BaAg2Zn3 (C2/m) / r2SCAN meta-GGA / CIE 1976 lightness: 86 / a*: -1 / CIELAB b*: 6 / chroma C*: 6